First-principles data

At the r2SCAN+rVV10 level, BaSr2MgCl8 (barium strontium magnesium chloride) in P2/m, no. 10 shows a calculated lowest direct bandgap of 5.26 eV.

According to HSE06, CaBi2TiO6 (calcium bismuth titanium oxide) in R3, no. 146 has a calculated lowest direct bandgap of 4.16 eV, a calculated energy gap including spin-orbit interaction of 3.50 eV and a calculated Eg^dir (with SOC) of 3.54 eV.